Computed values

[r2SCAN+rVV10] Nd3Th intermetallic (R-3m): E_form = 0.03 eV/atom
[r2SCAN meta-GGA] Y3Ni2Ga9 intermetallic (Immm): NN Ni–Ga separation = 2.42 Å, smallest gallium–gallium separation d_min = 2.56 Å, NN Y–Ga separation = 3.00 Å
[r2SCAN+U] Mg2FeV3O11 (magnesium iron vanadium oxide) (P-1): bulk/shear modulus ratio = 2.76, longitudinal sound velocity v_L = 7.28 km/s, shear-wave speed c_s = 3.60 km/s, mean sound speed = 4.04 km/s, θ_D = 524 K, minimum lattice thermal conductivity κ_min = 1.5 W m⁻¹ K⁻¹
[r2SCAN meta-GGA] CeFe2Ge2 (cerium iron germanide) (I4/mmm): bulk modulus K = 104 GPa
[r2SCAN meta-GGA] SnGe11 (tin germanide) (P1), substitutional Al impurity at the Ge site (Al_Ge) (site 9 of 11), 1 of 33 replaced: DOS within ~0.4 eV of E_F = 0.121 states/eV per atom
[r2SCAN meta-GGA] ZnBeSe2 (zinc beryllium selenide) (P-4m2), (100) slab, top layer ZnSe, then BeSe, from the bulk band edges: surface ionization potential (IP) = 5.84 eV
[r2SCAN meta-GGA] CaLaAl3O7 (calcium lanthanum aluminum oxide) (P2_1): optical dielectric constant = 3.13, ε_ion = 8.70, refractive index = 1.77, birefringence Δn = 0.011, reflectance in the transparent region below the gap = 0.077, electronic polarizability = 15.5 Å³ per formula unit
[r2SCAN meta-GGA] Ag2MgGeS4 (I-4), self-localized hole (remark: no self-trapped carrier was found): trapping energy E_trap = 0.00 eV
[OFR2] barium plutonate (Pm-3m): net magnetic moment μ = 0.80 μ_B/atom
[r2SCAN meta-GGA] CsKLiBiO3 (P2_1/m), temperature: 300: lattice thermal conductivity κ_L in the c direction at 300 K from the phonon BTE with the r2SCAN functional = 0.94 W m⁻¹ K⁻¹
[r2SCAN meta-GGA] In7Al (Fm-3m): CIELAB lightness L* = 97, redness (a*) = 0.00, b* (CIELAB color) = 0.00, chroma in the CIE L*a*b* colour space = 0.00
[HSE06 hybrid DFT] Sc2MgO4 (scandium magnesium oxide) (R3m): E_form = -3.40 eV/atom